DFT results

With r2SCAN meta-GGA, we obtain for a (0 1 0)-oriented surface of WGeAs in C2/m (9.8 Å film) a WF of 4.91 eV.